DFT results

monoclinic Y3ScMg6 (space group No. 11) by r2SCAN -> shortest Sc–Mg distance 3.08 Å, Mg–Mg nearest-neighbor distance 3.14 Å, shortest Y–Mg distance 3.20 Å